DFT results

* Al1 V1 [P21/m, monoclinic]: r2SCAN meta-GGA bulk resistivity at room temperature 26 μΩ·cm
* Au1 Zr1 [Pmma, orthorhombic]: GGA-PBEsol bulk resistivity at room temperature 38 μΩ·cm
* Au2 Ba1 [P6/mmm, hexagonal]: r2SCAN meta-GGA bulk resistivity at room temperature 19 μΩ·cm
* Hf2Sn [I4/mmm], on the lattice of Ti2Sn: r2SCAN meta-GGA bulk resistivity at room temperature 27 μΩ·cm
* Au1 Mg2 Rh1 [P4/mmm, tetragonal]: PBEsol+SOC bulk resistivity at room temperature 8 μΩ·cm
* Au1 Ba3 Ca1 [Pm-3m, cubic]: GGA-PBEsol bulk resistivity at room temperature 41 μΩ·cm
* In1 N1 Zr2 [P63/mmc, hexagonal]: r2SCAN meta-GGA bulk resistivity at room temperature 31 μΩ·cm
* Ag1 Li2 Sn2 [I41/amd, tetragonal]: r2SCAN meta-GGA bulk resistivity at room temperature 16 μΩ·cm
* Ag1 Ba1 [Pnma, orthorhombic]: r2SCAN meta-GGA bulk resistivity at room temperature 51 μΩ·cm
* Au4 La1 Pd2 [I4/mmm, tetragonal]: GGA-PBEsol bulk resistivity at room temperature 13 μΩ·cm
* DyCuAl3 [I4mm]: r2SCAN meta-GGA bulk resistivity at room temperature 12 μΩ·cm
* Al4 Co1 Ge2 Y2 [I4/mmm, tetragonal]: r2SCAN meta-GGA bulk resistivity at room temperature 21 μΩ·cm
* Mg1 P1 Pt5 [P4/mmm, tetragonal]: PBEsol+SOC bulk resistivity at room temperature 20 μΩ·cm
* Ca1 Ni1 Si2 [Cmcm, orthorhombic]: r2SCAN meta-GGA bulk resistivity at room temperature 19 μΩ·cm
* Ge1 Rh2 Sb1 [Pmc21, orthorhombic]: r2SCAN meta-GGA bulk resistivity at room temperature 23 μΩ·cm
* S4 Sc3 [C2/m, monoclinic]: r2SCAN meta-GGA bulk resistivity at room temperature 33 μΩ·cm
* Co3 W1 [P-6m2, hexagonal]: GGA-PBEsol bulk resistivity at room temperature 31 μΩ·cm